Computed values

## Bi$_{6}$O$_{15}$P$_{2}$Zn (C2, #5), interstitial Zn (Zn$_{i}$)
HSE06 hybrid DFT results
remark: further charges may be stable
(0/+2) transition level above the valence band: 2.83 eV
(0/+2) transition level below the conduction band: 1.23 eV

## amorphous HfSiO4, Ca on Hf's site, mean over sites
r2SCAN meta-GGA results
remark: the same calculation in HSE06 failed its lab check; a learned potential made the glass
acceptor ionization energy (-1/0): 1.03 eV
(-2/-1) double acceptor level above the valence band: 1.00 eV
(-2/0) transition level above the valence band: 1.01 eV